DFT results

Rh$_{2}$SnSi (Pmmn) | G0W0 from r2SCAN | G0W0 quasiparticle lifetime of electrons 2 eV above the Fermi level: 11.8 fs | G0W0 electron inelastic mean free path at 2 eV: 8.0 nm | G0W0 electron inelastic mean free path at 5 eV: 1.8 nm | inelastic lifetime τ of 2 eV holes in the G0W0 approximation: 9.8 fs | inelastic mean free path (IMFP) of 2 eV holes from G₀W₀: 2.3 nm
Y$_{5}$Sc$_{4}$Ir$_{4}$ (I4/m) | r2SCAN meta-GGA | calculated E$_{gap}$ with SO coupling: 0.00 eV
LaMoO4 (C2/c), at 300 K | r2SCAN+U | phonon thermal conductivity (κ$_{ph}$): 3.1 W/(m K) | isotopically pure lattice thermal conductivity: 3.1 W/(m K) | κ$_{L}$ at 100 nm grain size: 2.4 W/(m K) | phonon thermal diffusivity: 1.3 mm²/s | ρc_v: 2.37 MJ/(m³ K) | mode-heat-capacity-weighted average anharmonic linewidth as a percentage of frequency: 3.4
FrLaZnTe$_{3}$ (Cmcm) | r2SCAN+rVV10 | calculated bandgap: 1.9 eV
PtGeO$_{4}$ (P$\bar{4}$2$_{1}$m), spin-unpolarized | r2SCAN meta-GGA | atomic volume: 10 Å^3/atom
YMg(100)/calcium monophosphide (10$\bar{1}$0) | r2SCAN+rVV10 | shortest interatomic distance across the interface: 2.80 Å | interface dipole Δ: 0.542 eV
C49 ZrSi$_{2}$ | r2SCAN meta-GGA | V$_{zz}$ at the Zr nucleus: -1.16 ×10²¹ V/m² | zirconium electric field gradient (EFG) asymmetry parameter: 0.39 | modulus of the zirconium nuclear quadrupole coupling e²Qq/h: 4.93 MHz | highest pure quadrupole resonance frequency of zirconium: 1.44 MHz
TiNbB$_{2}$ (Amm2) | r2SCAN meta-GGA | E$_{f}$: -0.9 eV/atom
KSnCl$_{3}$ (R3c) | r2SCAN+rVV10 | electron occupation of the 3p subshell per potassium atom: 6.0 | occupied K 3p band centre relative to the VBM: -12.49 eV | electron occupation of the 5s subshell per tin atom: 1.9 | occupied Sn 5s band centre relative to the VBM: -4.41 eV | electron occupation of the 5p subshell per tin atom: 1.5 | electron occupation of the 3p subshell per chlorine atom: 5.5
InCr$_{4}$NiSe$_{8}$ (F$\bar{4}$3m), ε_[001] = +0.75%, uniaxial | MACE-MPA-0 (machine-learned potential) | atomic volume: 21 Å^3/atom
silica(001) [P4$_{1}$2$_{1}$2]/magnesium sulfide (100) stack | r2SCAN+rVV10 with HSE06 band edges | VBO (SiO$_{2}$ relative to MgS): -2.68 eV | CBO (SiO$_{2}$ relative to MgS): 1.04 eV
BaMgGeSe$_{4}$ (P2$_{1}$/m) | r2SCAN+rVV10 | nearest-neighbour Ge–Se distance: 2.33 Å | nearest-neighbour Mg–Se distance: 2.57 Å | nearest-neighbour Ba–Se distance: 3.21 Å